## Ag<sub>2</sub>GaAlTe<sub>4</sub> [I-4]
HSE06+D3 results
volume of the unit cell: 467.5 Å³
number of atoms in the cell: 16
volume per atom: 29.22 Å³

## C<sub>9</sub>H<sub>5</sub>N [P-1]
PET-OMAD-S+D3(BJ) (machine-learned potential) results
volume of the unit cell (Z = 2): 313.3 Å³